Computed values

Formula, Symmetry, Functional, Volume of the unit cell (6 atoms) [Å³]
DyAgSn, P63mc, DFT (PBEsol), 139.4